Simulation summary

| crystal | space group | method | result |
|---|---|---|---|
| BaSrCu2Zn2 | P-3m1 | WC | unit cell volume 142.5 Å³; number of formula units Z 1 |
| tetragonal Au2HfRh | P4/mmm, No. 123 | GGA-PBEsol | unit cell volume (Z = 1) 66.49 Å³ |